Q: What does r2SCAN+rVV10 give for Be3Sb2P4 (P21/c, no. 14)?
A: The volume of the unit cell (Z = 8) is 1387 Å³.

Task: estimate the PET-MAD-S 1.6 (machine-learned potential) result for Zr2SiGe (Pmn21, no. 31).
Answer: unit cell volume 146.0 Å³ and number of formula units Z 2

Q: What does DFT-PBEsol give for ScYN2 (P4/nmm, no. 129)?
A: The unit-cell volume is 102.8 Å³ and the number of atoms in the cell is 8.

Task: estimate the MACE-MPA-0 (machine-learned potential) result for Ga6P2NAs3 (P31m, no. 157).
Answer: unit-cell volume 245.9 Å³ and number of formula units Z 1

Task: estimate the MS1 result for HfSi2C3 (P3m1, no. 156).
Answer: volume of the conventional unit cell (Z = 2) 145.8 Å³

Q: What does DFT-PBEsol give for BaNiS2 (P4/nmm)?
A: The unit-cell volume is 165.0 Å³ and the number of formula units Z is 2.

Q: What does DFT (LDA) give for Mg2Pt2ZnIn (P-4m2, no. 115)?
A: The unit cell volume is 114.4 Å³ and the number of atoms in the cell is 6.

Task: estimate the AM05 result for HfRhCuSi2 (F222, no. 22).
Answer: unit cell volume (20 atoms) 286.6 Å³ and volume per atom 14.33 Å³